Calculations on rock-salt LiI with r2SCAN+D4 yield a net moment per formula unit of 0.00 μB.
With r²SCAN, we obtain for the potassium cobalt hydride KCoH3 in Pm-3m a magnetic moment of 1.0 μB/formula unit.
Calculations on the copper iridium fluoride CuIrF6 in P-1 with r2SCAN+U yield a magnetic moment of 2.0 μB/formula unit.
With r²SCAN, we obtain for Ca2Bi2(PO4)3Cl in Cm a magnetic moment of 0.00 μB per formula unit.
With r²SCAN, we obtain for Bi2 O5 Si1 in Cmcm a net magnetic moment of 0.00 μB per formula unit.
Calculations on Ag5IF4 in C2/m with r²SCAN yield a net magnetic moment of 0.00 μB/formula unit.
With r2SCAN+rVV10, we obtain for Pb2ThS4 in I-42d a net moment of 0.00 μB per formula unit.
With r²SCAN, we obtain for Ag1 N2 O4 Tl1 in C2/m a net moment per formula unit of 0.00 μB.
With r²SCAN, we obtain for the Ti-Mo-Al compound Ti4MoAl in P3m1 a magnetic moment per formula unit of 3.41 μB.
Calculations on GdCu4Ga in F-43m with r²SCAN (remark: another spin order may be lower) yield a magnetic moment of 7.02 μB/formula unit.
Calculations on the Pd-Bi compound PdBi in P63/mmc with r²SCAN yield a total magnetic moment of 0.00 μB per formula unit.
With r²SCAN, we obtain for Cu3Al4PaO12 in Im-3 a total magnetic moment of 2.0 μB/formula unit.